When AgTaO3 (R-3c) is calculated with DFT-HSE06, the calculated direct band gap is 3.52 eV, the calculated Eg^SOC is 3.37 eV and the calculated minimum vertical band gap in the presence of SOC is 3.39 eV.
When BeCu2GeS4 (I-42m) is calculated with DFT-r2SCAN, the average linear thermal expansion coefficient at 1000 K is 11.4 10⁻⁶/K.
We ran DFT-PBEsol on MgNi4H4 (magnesium nickel hydride) (I4/m) and found that its formation enthalpy is -0.20 eV per atom.
We ran DFT-HSE06 on a substitutional F impurity at the O site in Sr2In2O5 (strontium indium oxide) (C2/m) (site 2a: 0 0 0) and found that its (+1/0) CTL above the VBM is 3.01 eV and its (+1/0) CTL below the CBM is 0.02 eV.
When NiP2O6 (C2/c) (at 600 K) is calculated with r²SCAN+U, the median vg (heat carriers, highest-κ direction) is 3.1 km s⁻¹ and the median lifetime of heat-carrying phonons along the direction of highest thermal conductivity is 0.89 ps.
We ran DFT-r2SCAN on Pd12In3Bi intermetallic (P4/mmm) and found that its density of states at the Fermi energy is 0.62 per eV per atom.
When electrons in SrIr2P2 (strontium iridium phosphide) (P3221) is calculated with HSE06 with spin–orbit coupling, the Seebeck coefficient at 600 K and a carrier concentration of 1e+18 cm⁻³ is -193 uV/K, the Seebeck coefficient at 600 K and a carrier concentration of 1e+19 cm⁻³ is -444 uV/K, the Seebeck coefficient at 600 K and a carrier concentration of 1e+20 cm⁻³ is -291 uV/K and the Seebeck coefficient at 600 K and a carrier concentration of 1e+21 cm⁻³ is -121 uV/K.
We ran r²SCAN with HSE06 band edges on Al on Zr's site in CuInZrSe3 (Cmcm) and found that its (0/-1) CTL above the VBM is 0.00 eV and its (0/-1) CTL below the CBM is 0.79 eV.
When CuInGa4Te8 (copper indium gallium telluride) (P-42m) is calculated with r²SCAN+rVV10, the Cu-projected mean phonon frequency is 125 cm^-1, the In-projected mean phonon frequency is 118 cm^-1, the Ga-projected mean phonon frequency is 157 cm^-1 and the Te-projected mean phonon frequency is 107 cm^-1.
We ran PET-OMat-S (machine-learned potential) on AlGa3NSb3 (Pmm2) (remark: without LO-TO splitting) and found that its top zone-centre optical mode is 362 cm^-1.
We ran HSE06 with spin–orbit coupling on electrons in InYTeO6 (P-31c) and found that its Seebeck coefficient at 300 K and a carrier concentration of 1e+18 cm⁻³ is -378 uV/K, its Seebeck coefficient at 300 K and a carrier concentration of 1e+19 cm⁻³ is -190 uV/K and its Seebeck coefficient at 300 K and a carrier concentration of 1e+20 cm⁻³ is -56 uV/K.
When α-Fe2O3 is calculated with vdW-DF3-opt2, the bulk modulus B is 175 GPa. In the lab, it shows a bulk modulus of 227 GPa.
When Na4Ag2MnCl8 (I4/mmm) is calculated with DFT-HSE06, the calculated direct band gap is 3.34 eV.
We ran DD-RSH-CAM on interstitial Mg in Mg3TeO6 (R3) (remark: further charges may be stable) and found that its (+2/0) CTL above the VBM is 5.35 eV and its (+2/0) CTL below the CBM is 1.68 eV.
When SrCaHf2O6 (strontium calcium hafnium oxide) (Imm2) is calculated with DFT-r2SCAN, the Fröhlich coupling constant α for electrons is 3.02, the polaron binding energy for electrons is 192 meV, the polaronic electron mass is 1.4 m₀, the hole Fröhlich coupling constant is 3.66 and the E_bind of the hole polaron is 236 meV.
We ran DFT-r2SCAN on Pd5Cu6Zn intermetallic (Immm) and found that its density of states at the Fermi energy is 0.31 per eV per atom.
We ran GW (G₀W₀@r²SCAN) on Ba3Ti2O7 (barium titanium oxide) (Fmm2) and found that its calculated direct band gap is 4.40 eV, its Z factor at the valence band edge is 0.74, its Z factor at the conduction band edge is 0.75, its calculated Eg^SOC is 4.18 eV and its calculated minimum vertical band gap in the presence of SOC is 4.36 eV.
We ran DFT-r2SCAN on K4PbO4 (potassium lead oxide) (P-1) and found that its shear modulus of elasticity is 14.0 GPa, its elastic modulus is 37.0 GPa, its Poisson coefficient is 0.33, its mass density is 3.79 g cm⁻³, its bulk modulus under hydrostatic loading is 34.4 GPa and its universal elastic anisotropy index is 0.46.
When Ga2O3 (0001) [R-3c]/Ni (111) [Fm-3m] is calculated with r²SCAN+rVV10 (remark: an idealized interface; this method failed its lab check), the frozen-ion inverse interfacial capacitance is -1.6 m²/F and the additional equivalent oxide thickness (EOT) with clamped ions is -0.5 Å.
We ran DFT-r2SCAN on BaMg2CoH8 (barium magnesium cobalt hydride) (P-3m1) and found that its CIELAB lightness L* is 29, its a* coordinate in CIELAB color space is 18, its CIELAB yellow-blue coordinate b* is -4 and its colour coordinate C* (CIELAB) is 19.
When a substitutional Pb impurity at the Si site in amorphous N40O20Si40 is calculated with DFT-HSE06 (remark: this method failed its lab check in oxides; a learned potential made the glass), the CTL standard deviation across sites, (0/-1), relative to E_VBM is 0.31 eV, the CTL standard deviation across sites, (-1/-2), relative to E_VBM is 0.57 eV and the CTL standard deviation across sites, (0/-2), relative to E_VBM is 0.41 eV.
When Sr3CaPa2N6 (strontium calcium protactinium nitride) (C2/m) is calculated with DFT-HSE06, the calculated band gap is 1.99 eV.
We ran r²SCAN with spin–orbit coupling on electrons in Tl3TaS4 (thallium tantalum sulfide) (I-43m) and found that its maximum S²σ/τ at 300 K for abs(S) ≥ 100 μV/K is 4.1 ×10¹⁰ W/(m K² s) and its maximum S²σ/τ at 600 K for abs(S) ≥ 100 μV/K is 18 ×10¹⁰ W/(m K² s).
When TlKSiS3 (C2/m) is calculated with r²SCAN+rVV10, the shortest Si–S bond length is 2.08 Å, the shortest Tl–S bond length is 2.96 Å and the shortest K–S bond length is 3.22 Å.
We ran r²SCAN+rVV10 on NaHgReO4 (sodium mercury rhenium oxide) (Cmcm) and found that its effective mass of electrons is 2.70 m₀.
When AlBS3 (Cmc21) is calculated with r²SCAN+rVV10 and r²SCAN, the highest longitudinal piezoelectric constant e is 0.21 C/m², the magnitude of the hydrostatic piezoelectric coefficient dh is 0.0 pC/N, the (k_t²)_max is 0.2 %, the largest squared electromechanical coupling factor for thickness-shear vibration is 0.5 %, the max. e31,f (clamped film) is 0.29 C/m² and the energy harvesting figure of merit in the optimum orientation is 0.97 GPa.
When Sc2InS (scandium indium sulfide) (P63/mmc) (spin-orbit: if heavy) is calculated with DFT-r2SCAN, the ω_log (r2SCAN, with any SOC correction) is 13.8 meV and the λ × mean-squared phonon energy from r2SCAN (SOC correction included, if any) is 147 meV².
When GaSiAsS (P3m1) is calculated with r²SCAN+rVV10, the root-mean-square displacement of Ga along one axis at 298 K is 0.104 Å, the root-mean-square displacement of Si along one axis at 298 K is 0.099 Å, the root-mean-square displacement of As along one axis at 298 K is 0.100 Å and the root-mean-square displacement of S along one axis at 298 K is 0.103 Å.
When LaPdIn intermetallic (P-6m2) is calculated with DFT-HSE06 (remark: doubtful: it includes the strain energy of another functional's geometry), the formation enthalpy is -0.85 eV per atom.
When CoSnBr6 (C2/c) is calculated with r²SCAN+U+rVV10, the exfoliation energy (E_exf) is 12.9 meV/Å², the E_exfoliation is 60 meV atom⁻¹ and the single-layer ionisation potential is 7.24 eV.
When KPF6 (R-3) is calculated with DFT-r2SCAN, the VB1–VB2 splitting is 0.12 eV.
When a substitutional Ta impurity at the Nb site (site 5 of 5) in Nb2AsP (C2) (1/16 substitution) is calculated with MACE-MPA-0 (machine-learned potential), the energy of substitution is 0.26 eV.